First-principles data

Calculations on rhombohedral Ti4ZnN2 (R-3m) with r2SCAN meta-GGA (remark: the crystal is unstable) yield a driving force (−ΔE) for reaction with solid copper of 0.13 eV per Cu atom.
Calculations on rhombohedral Sc8ZrN6 (R-3) with r2SCAN meta-GGA (remark: the crystal is unstable) yield a driving force (−ΔE) for reaction with solid copper of 1.96 eV per Cu atom.